Calculated properties

## BaNiMo2O8 in R-3
r²SCAN+U results
rms displacement at 298 K (Ba, c): 0.134 Å
rms displacement at 298 K (Ba, perpendicular to c): 0.118 Å
rms displacement at 298 K (Ni, c): 0.101 Å
rms displacement at 298 K (Ni, perpendicular to c): 0.081 Å
rms displacement at 298 K (Mo, c): 0.092 Å
rms displacement at 298 K (Mo, perpendicular to c): 0.084 Å

## RbNaPbCl6 in P312
r²SCAN + spin-orbit coupling results
valence spin splitting: 22 meV
conduction spin splitting: 0.00 meV

## Hf₇N in R3̄
r²SCAN results
shear modulus: 51 GPa
Young's modulus: 135 GPa

## Y₅ScSe₆ in C2/m
r²SCAN results
field gradient Vzz (Sc): 0.27 ×10²¹ V/m²
field gradient's asymmetry (Sc): 0.12
quadrupole coupling size (Sc): 1.42 MHz
highest NQR line (Sc): 0.304 MHz

## Ti₃ZnIn₂ in P4/mmm
r²SCAN results
interband ε2 (0.5 eV): 38
interband ε2 (0.75 eV): 26
interband ε2 (1 eV): 32
interband ε2 (1.25 eV): 27
interband ε2 (1.5 eV): 21
interband ε2 (2 eV): 17

## Tl₂TcI₂Br₄ in C2/m
r²SCAN+rVV10 results
formation energy: -0.70 eV/atom

## RbNa₂Au₃As₂ in R3̄m, at a temperature of 300 K
r²SCAN+rVV10 results
median free path (heat carriers): 7.8 nm
median speed (heat carriers): 1.3 km/s
median lifetime (heat carriers): 6.2 ps

## TiIn in P4/mmm
LDA results
volume: 17.7 Å³/atom

## ordered Mg₀.₅Zn₀.₅S in P4̄m2
HSE06 results
lattice thermal conductivity along a at 300 K by the Boltzmann equation in HSE06: 18.72 W/(m K)
lattice thermal conductivity along b at 300 K by the Boltzmann equation in HSE06: 18.72 W/(m K)
lattice thermal conductivity along c at 300 K by the Boltzmann equation in HSE06: 14.92 W/(m K)
free path beyond which half of the heat is carried at 300 K by the Boltzmann equation in HSE06: 90.5 nm
mean lattice thermal conductivity with one isotope of each element at 300 K by the Boltzmann equation in HSE06: 18.40 W/(m K)
share of the heat-carrying phonons' scattering that is by four-phonon collisions at 300 K by the Boltzmann equation in HSE06: 9.3 %

## GeO in P212121
r²SCAN results
remark: signs depend on the cell's orientation
electrons' part of the Pockels coefficient (r41): -0.14 pm/V
electrons' part of the Pockels coefficient (r52): -0.18 pm/V
electrons' part of the Pockels coefficient (r63): -0.15 pm/V

## InTiSbO₆ in P3̄1c
HSE06 results
calculated least direct gap: 4.35 eV
calculated band gap with spin-orbit coupling: 4.29 eV
calculated least direct gap with spin-orbit coupling: 4.35 eV

## Ag₃IrI₂F₆ in C2/m
r²SCAN results
states at Fermi level with spin-orbit coupling: 0.26 per eV per atom